Cs4CdBi2 (R-3m) / r2SCAN+rVV10 / mean Bader charge (Cs) 0.69 e / mean Bader charge (Cd) -0.18 e / mean Bader charge (Bi) -1.29 e
Pd5 Pt1 Sn4 (No. 71) / DFT-r2SCAN / mean Bader charge (Pd) -0.39 e / mean Bader charge (Pt) -1.06 e / mean Bader charge (Sn) 0.76 e